Computed values

* HfSeTe [P63mc]: BEEF-vdW volume of the unit cell 185.1 Å³, number of atoms in the cell 6
* In₂CdS₄ [R3̄m]: PET-MAD-S 1.6+D3(BJ) (machine-learned potential) volume of the unit cell (hexagonal axes) 453.1 Å³, number of atoms in the cell 21
* Cu₃VP₂ [P2₁]: r²SCAN+rVV10 volume of the unit cell 608.6 Å³, number of atoms in the cell 48
* NaMnO2 [I41/amd]: r²SCAN+U volume of the unit cell 166.4 Å³, number of atoms in the cell 16
* Mo₂C [Pbcn]: B3LYP volume of the unit cell 151.1 Å³, number of atoms in the cell 12
* In₃₂AuAs₇P₂₄ [Cmm2]: r²SCAN+rVV10 volume of the unit cell (128 atoms) 3342 Å³, volume per atom 26.11 Å³
* pre-perovskite TiPbO₃ [I4/m]: MACE-MPA-0 (machine-learned potential) volume of the unit cell (40 atoms) 616.4 Å³
* NbAgO₃ [P4mm]: vdW-DF-cx volume of the unit cell (Z = 1) 62.40 Å³